compound  space group  functional  reflectance (450 nm) [%]  reflectance (550 nm) [%]  reflectance (633 nm) [%]  reflectance (650 nm) [%]
In₃Pt₂Ti₃  #189  r2SCAN  49  56  58  58